Computed values

compound, symmetry, method, result
NiAs-type ZrTe, -, PET-OMat-S (machine-learned potential), unit cell volume (4 atoms) 96.21 Å³
orthorhombic Fe2Y5Te2, Cmcm, r2SCAN+rVV10, unit cell volume 912.6 Å³; number of atoms in the cell 36
tetragonal AlAsS4, I-4, r²SCAN, unit cell volume 289.7 Å³; number of formula units Z 2
Ba2Al2Te5, Cmc21, r²SCAN, unit cell volume (36 atoms) 1338 Å³
tetragonal RuMoV2, P4/mmm, HSE12s, unit cell volume (4 atoms) 53.90 Å³
cubic InPd2Mn, Fm-3m, r2SCAN-L, unit cell volume 263.0 Å³; number of formula units Z 4; volume per atom 16.43 Å³
delafossite ScAgO2, R-3m, r²SCAN, "unit cell volume (hexagonal axes, Z = 3) 165.4 Å³"
orthorhombic BiSbS3, Pnma, r2SCAN+rVV10, unit cell volume (Z = 4) 495.8 Å³
cubic ZnRuCoV, F-43m, r²SCAN, unit cell volume 198.6 Å³; number of formula units Z 4
tetragonal NbTaK2O6, P4/mmm, PBEsol, unit cell volume 126.7 Å³; number of formula units Z 1
monoclinic VHfSe4, P2/m, r2SCAN+D3(BJ), unit cell volume (6 atoms) 135.7 Å³
tetragonal Cu4NiAl, P4/mmm, r²SCAN, unit cell volume (Z = 1) 70.16 Å³
hexagonal Si3As4, P6_3/m, PET-OMat-S (machine-learned potential), unit cell volume 357.4 Å³; number of formula units Z 2
cubic AlFe2Ti, Fm-3m, PBEsol, unit cell volume 190.6 Å³; number of formula units Z 4; volume per atom 11.91 Å³
tetragonal ordered Cs0.5K0.5CaSb, P4mm, PET-OMat-S (machine-learned potential), unit cell volume 252.0 Å³; number of atoms in the cell 6
CuAsOSe, P21, r²SCAN, unit cell volume (16 atoms) 298.2 Å³